{"formula": "half-Heusler MnNiAs", "case": "double counting: fixed, kelvin: 600", "xc": "r2SCAN+DMFT at 600 K with a fixed double counting, paramagnetic", "band gap of the paramagnetic state from DMFT [eV]": 0.0, "largest long-time local moment (z component, paramagnetic DMFT) [Bohr magnetons]": 3.71, "maximum instantaneous local moment along a single axis (DMFT) [Bohr magnetons]": 3.85}
{"formula": "Cu(BF4)2", "sg": "C2/m", "xc": "r2SCAN+U+rVV10", "unsigned quadrupole coupling constant (QCC) of B [MHz]": 0.875, "B NQR frequency ν_NQR (highest line) [MHz]": 0.473}
{"formula": "Ca3Mn2Ge3O12", "sg": "I41/a", "xc": "r2SCAN+U", "avg. on-site spring constant k of Ca [N/m]": 137, "avg. on-site spring constant k of Mn [N/m]": 305, "avg. on-site spring constant k of Ge [N/m]": 550, "avg. on-site spring constant k of O [N/m]": 230}
{"formula": "CsBa2VCl8", "sg": "P2/m", "xc": "r2SCAN+U+rVV10", "ΔE_hull [meV atom⁻¹]": 64, "density ρ [g/cm^3]": 3.35}
{"formula": "La2AlInO6", "sg": "R-3", "xc": "HSE06+BSE", "refractive index n at 589 nm with electron-hole interaction": 2.144}
{"formula": "MgZrN2", "sg": "R-3m", "xc": "DFT (r2SCAN)", "modulus of elasticity in shear [GPa]": 134, "Young's modulus (Y) [GPa]": 325}
{"formula": "BaCaO2", "sg": "Pnma", "case": "O-site vacancy (V_O), on the 4c site with fractional coordinates (0.16, 0.25, 0.75)", "xc": "hybrid DFT (HSE06)", "remark": "further charges may be stable", "ε(+2/+1) − E_v [eV]": 2.38, "E_c − ε(+2/+1) [eV]": 1.89, "ε(+1/0) − E_v [eV]": 3.62, "E_c − ε(+1/0) [eV]": 0.65}
{"formula": "K3SmGa3B12S12I", "sg": "P6322", "xc": "hybrid DFT (HSE06)", "remark": "4f levels left out", "calculated minimum vertical gap between the valence and conduction bands [eV]": 3.42, "experiment": "optical gap = 2.35 eV (diffuse reflectance)"}
{"formula": "Li3Ba3Sm2ScO9", "sg": "C2221", "xc": "r2SCAN+rVV10", "density ρ [g/cm^3]": 5.90, "formation energy with respect to competing phases [meV atom⁻¹]": 19}
{"formula": "EuMg2Cu9", "sg": "P63/mmc", "xc": "DFT (r2SCAN)", "net spin moment [μ_B/atom]": 0.0}
{"formula": "LaBiCu2O2Se2", "sg": "P4mm", "case": "self-trapped electron polaron", "xc": "DFT (r2SCAN)", "remark": "no self-trapped carrier was found", "polaron stabilization energy [eV]": 0.00}
{"formula": "L11 AgSbTe2", "xc": "HSE06 + SOC", "intrinsic Seebeck coefficient at 300 K [μV K⁻¹]": 25, "intrinsic Seebeck coefficient at 600 K [μV K⁻¹]": 27, "intrinsic Seebeck coefficient at 900 K [μV K⁻¹]": 19}
{"formula": "rhodium in aluminum at 900 K", "xc": "DFT (r2SCAN)", "GB segregation free energy [eV]": -0.509, "E_seg at the most stable site [eV]": -0.704, "solute-induced volume change ΔV per solute atom [Å^3]": -6.875}
{"formula": "LiMnVF6", "sg": "P321", "xc": "HSE06, on the structure from r2SCAN+U, of the electrons alone, at long wavelengths", "birefringence Δn": 0.001, "refractive index (RI)": 1.532}
{"formula": "Ag3VS4", "sg": "Pmn21", "xc": "HSE06 + SOC", "intrinsic Seebeck coefficient along the a axis at 900 K [μV K⁻¹]": 701, "intrinsic b-axis thermopower at 900 K [μV K⁻¹]": 539, "Seebeck coefficient S_c of the undoped material at 900 K [μV K⁻¹]": 21}
{"formula": "ZnAl2Te3Se", "sg": "P1", "xc": "r2SCAN + SOC", "thermopower S (undoped, best-conducting direction, 900 K) [μV K⁻¹]": -573, "undoped Seebeck coefficient along the second-best conducting direction at 900 K [μV K⁻¹]": -491, "intrinsic thermopower along the third most conductive direction at 900 K [μV K⁻¹]": -829}
{"formula": "Mn3Al", "sg": "Fm-3m", "xc": "DFT (PBEsol)", "remark": "not the ground state", "minimum optical phonon frequency ω_min at the Γ point (imaginary modes negative) [cm^-1]": 190.6}
{"formula": "SrLa2TiN4", "sg": "Cmcm", "xc": "r2SCAN shifted to the HSE06 gap", "n(0)": 2.57, "high-frequency relative permittivity": 6.61, "n(589 nm)": 2.82, "birefringence Δn at long wavelengths": 0.056, "Δn at 589 nm": 0.050, "absorption threshold for vertical transitions at α = 1 μm⁻¹ [eV]": 2.31}
{"formula": "Ba2SrBi2", "sg": "P-3m1", "xc": "r2SCAN+rVV10", "ΔE_hull [meV atom⁻¹]": 49, "energy of cohesion [eV atom⁻¹]": 3.41, "density ρ [g/cm^3]": 5.86, "ΔE_f with SOC [eV atom⁻¹]": -1.094}
{"formula": "ZrMn2SiC", "sg": "Cmcm", "xc": "DFT (r2SCAN)", "ΔH_f [eV atom⁻¹]": -0.5}
{"formula": "FeIn2TiO6", "sg": "P1", "xc": "r2SCAN+U", "Ti 3d electron count per atom (filled states)": 1.9, "occupied Ti 3d band center relative to the valence band maximum [eV]": -4.70, "O 2p electron count per atom (filled states)": 5.0, "occupied O 2p band center relative to the valence band maximum [eV]": -3.92}
{"formula": "monolayer PdSe2 in contact with RuO2(110)", "xc": "r2SCAN+rVV10 with HSE06 band edges", "remark": "this method failed a lab check: a barrier's change between two contacts, against spectra", "Schottky barrier to the conduction band [eV]": 1.264, "Schottky barrier to the valence band [eV]": 0.981}
{"formula": "CaTiO3", "sg": "Imma", "xc": "DFT (r2SCAN)", "VB1–VB2 splitting [eV]": 0.13}
{"formula": "Ir6Sn5B2", "sg": "P-62m", "case": "conduction electrons", "xc": "HSE06 + SOC", "Seebeck coefficient (1e+18 cm⁻³ doping, 300 K) [μV K⁻¹]": -1, "Seebeck coefficient (1e+19 cm⁻³ doping, 300 K) [μV K⁻¹]": -1, "Seebeck coefficient (1e+20 cm⁻³ doping, 300 K) [μV K⁻¹]": -2, "Seebeck coefficient (1e+21 cm⁻³ doping, 300 K) [μV K⁻¹]": -2}